r²SCAN gives NbRe (space group Pm-3m) an E_hull of 0.0 meV atom⁻¹, a cohesion energy of 7.34 eV atom⁻¹, a density of states at the Fermi energy of 0.22 per eV per atom, a γ_bare of 1.06 mJ/(mol K²), a theoretical density of 14.27 g cm⁻³ and a SOC-corrected formation energy of -0.337 eV atom⁻¹. Experimentally, Nb0.5Re0.5 (alloy, σ, P42/mnm) has a density of 14.4 g/cm³.

r²SCAN predicts that orthorhombic MgPt2Si (space group #63) has an E_hull of 13 meV atom⁻¹, a cohesion energy of 5.26 eV atom⁻¹, a density of states at the Fermi energy of 0.22 per eV per atom, a γ_bare of 2.08 mJ/(mol K²), a theoretical density of 11.93 g cm⁻³ and a SOC-corrected formation energy of -0.796 eV atom⁻¹.